crystal & symmetry & method & remark & energy of mixing from GaO and AlO in the Immm structure [meV/atom] \\
\hline
monoclinic Al3GaO4 & C2 & DFT (LDA) & doubtful: it includes the strain energy of another functional's geometry & -27.56 \\